Simulation summary

PET-OMat-S+D3(BJ) (machine-learned potential) run on TeAsI in C2/m finished: lowest q = 0 optical phonon frequency ν_opt (minus sign if imaginary) = 37.64 cm^-1
r2SCAN meta-GGA run on Hf1 Mg2 Sc5 in I4/mmm finished: elastic tensor component C11 = 82.2 GPa, elastic tensor component C12 = 43.8 GPa, elastic tensor component C13 = 46.9 GPa, elastic tensor component C33 = 74.0 GPa, elastic tensor component C44 = 60.4 GPa, elastic tensor component C66 = 45.6 GPa
r2SCAN meta-GGA run on Ba1 In2 Pd4 Sn1 in R-3m finished: K_0 = 69 GPa
r2SCAN meta-GGA run on C2 N1 O1 Sc4 in I-4m2 finished: unscreened free-carrier plasma energy ħω_p = 3.64 eV, lowest of the three principal unscreened plasma energies = 3.01 eV, lowest plasmon frequency = 13.49 eV, total solar absorptance of an opaque surface = 59 %, visible light transmittance of a 10 nm film = 51 %, spectral width of the hyperbolic regime = 0.00 eV
r2SCAN meta-GGA run on Al20 Cr2 Yb1 in Fd-3m finished: K_0 = 91 GPa
r2SCAN meta-GGA run on AgCu(BF4)2 in P-3m1 finished: energy above the convex hull = 65 meV per atom, cohesive energy of the solid = 4.61 eV per atom, mass density = 3.62 g/cm^3
r2SCAN meta-GGA run on La4 Rh1 in I41/amd finished: D(E_F) = 0.91 per eV per atom
SevenNet-l3i5 (machine-learned potential) run on In6AlAs6Bi in R3m finished: Hill shear modulus = 18.71 GPa, Hill Young's modulus E_H = 49.53 GPa, C11 = 72.35 GPa, C12 = 34.01 GPa, C13 = 32.07 GPa, C33 = 81.56 GPa
r2SCAN meta-GGA run on Ti5GaSb3 in P63/mcm (remark: metallic, and in good metals electrons carry most of the heat) finished: bulk-to-shear modulus ratio = 1.63, compressional wave velocity = 5.68 km s⁻¹, S-wave velocity V_S = 3.30 km s⁻¹, Debye velocity = 3.66 km s⁻¹, Debye temperature θ_D = 417 K, minimum lattice thermal conductivity κ_min = 1.0 W/m·K
HSE06 with spin-orbit coupling where it matters, at 300 K run on Ga2 Mg1 N4 Si1 in I-42m finished: hole density-of-states effective mass (HSE06) = 1.77 m0
r2SCAN with HSE06 band edges run on Al4 Ba6 O15 Sc2 in P2/c, H interstitial (H_i) (remark: further charges may be stable) finished: trap level E_t − E_v (+/−) = 3.36 eV, trap depth E_c − E_t (+/−) = 2.01 eV
HSE06 hybrid DFT run on ordered Sb2Se2.25S0.75 in P-1, S vacancy (V_S), 2i site at (0.18, 0.94, 0.12) (remark: further charges may be stable) finished: trap level E_t − E_v (2+/0) = 1.01 eV, trap depth E_c − E_t (2+/0) = 0.47 eV, trap level E_t − E_v (0/2−) = 1.12 eV, trap depth E_c − E_t (0/2−) = 0.37 eV
HSE06 hybrid DFT run on Ag1 Al4 Ge2 Y1(11-20) slab in R-3m, 10.5 Å thin film finished: D(E) averaged from about 0.2 eV below to about 0.2 eV above E_F = 0.314 states/eV per atom
r2SCAN+rVV10 run on CoAl(110)–Sr-terminated SrZrO3(101) interface (remark: this method failed a lab check: a work of adhesion's change between two substrates) finished: work of interfacial separation per unit area = 1.39 J m⁻², W_ad (capped at 2γ_metal) = 1.39 J m⁻², Young–Dupré contact angle = 119 °
r2SCAN with HSE06 band edges run on OsGa3 in P42/mnm, Sn on Ga's site, site 8j at 0.35 0.35 0.27 (remark: further charges may be stable) finished: luminescence band width at room temperature for capture of a hole by the defect with charge -1 = 0.32 eV
r2SCAN+U run on O14 P1 W4 in P212121 finished: PDOS(E_F) of tungsten 5d orbitals per eV per atom of W = 0.26, PDOS(E_F) of phosphorus 3p orbitals per eV per atom of P = 0.002, PDOS(E_F) of oxygen 2p orbitals per eV per atom of O = 0.012
r2SCAN+rVV10 run on Ba2 P2 Sc1 in Ibam finished: resistivity × MFP, worst axis = 39.7 ×10⁻¹⁶ Ω m²
r2SCAN+rVV10 run on Cl9 P1 Re1 in P-1 finished: average electron effective mass = 24.00 m0
r2SCAN meta-GGA run on Ba2 Na2 O2 S4 U1 in P-1 finished: Na-site V_zz = 0.80 ×10²¹ V/m², η of the EFG at Na = 0.94, magnitude of the Na quadrupole coupling constant = 2.00 MHz, frequency of the uppermost Na NQR line = 1.14 MHz, Ba-site V_zz = 7.63 ×10²¹ V/m², η of the EFG at Ba = 0.48
r2SCAN meta-GGA run on Cd1 I1 O4 Tc1 in C2/m finished: calculated lowest direct energy gap with spin–orbit effects = 1.51 eV
HSE06 hybrid DFT run on tetragonal CuAlSe2(110)/cubic SiGe(110) heterostructure (remark: not checked against measurements) finished: VBM of CuAlSe2 relative to SiGe = -1.13 eV
r2SCAN meta-GGA run on Ba4 Hf3 O10 in I4/mmm, neutral Hf vacancy (V_Hf), in the hafnium-rich limit finished: formation energy E_f = 16.19 eV
HSE06 hybrid DFT run on O9 Si4 Sr1 in Ama2 finished: calculated energy gap = 6.51 eV
r2SCAN+rVV10 run on S3 Sn2 Tl2 in C2/c finished: energy above the convex hull = 0.0 meV per atom, cohesive energy of the solid = 3.47 eV per atom, mass density = 6.44 g/cm^3, formation energy per atom including spin-orbit coupling = -0.445 eV per atom; vs experimental value: S3 Sn2 Tl2 (monoclinic): density = 6.54 g/cm³
r2SCAN+rVV10 run on C8H12CuN4O6V2 in P21/c finished: mean Bader basin volume V_Bader of Cu = 11.0 Å³, mean Bader basin volume V_Bader of V = 7.8 Å³, mean Bader basin volume V_Bader of C = 9.6 Å³, mean Bader basin volume V_Bader of O = 17.0 Å³, mean Bader basin volume V_Bader of N = 11.7 Å³, mean Bader basin volume V_Bader of H = 5.8 Å³
r2SCAN+rVV10 run on trigonal GeO2(10-10)/hexagonal ScAl3C3(0001) stack finished: shortest nearest-neighbor distance across the interface = 1.92 Å
r2SCAN meta-GGA run on Hf3 Ir12 Sc1 in P4/mmm finished: spectral width of the hyperbolic regime = 0.00 eV, average interband ε₂ between 800 and 2500 nm = 40
r2SCAN+U run on Ba1 O16 Ti8(010) slab in P-1, 2 O termination above 2 Ti, from the bulk band edges finished: surface ionization potential (IP) = 5.65 eV
r2SCAN meta-GGA run on Co1 Fe1 Pt1 Rh1 in I-4m2 finished: resistivity × MFP, worst axis = 10.4 ×10⁻¹⁶ Ω m², spin polarization of the current = 44 %
r2SCAN meta-GGA run on LaCr4C4 in I4/m finished: modulus of elasticity in shear = 93.2 GPa, Young modulus = 238 GPa, Poisson coefficient = 0.28, mass density = 6.31 g/cm^3, incompressibility K = 175 GPa, A_U = 0.47
r2SCAN meta-GGA run on Co1 Si3 Ta8 in P422 finished: lowest q = 0 optical phonon frequency ν_opt (minus sign if imaginary) = 98.28 cm^-1
r2SCAN meta-GGA run on Bi3 Ga1 Zr2 in P-4m2 finished: DOS-weighted average of E − E_F over occupied Bi 6s states = -10.98 eV, Bi 6p electron count per atom (filled states) = 3.3, DOS-weighted average of E − E_F over occupied Bi 6p states = -2.66 eV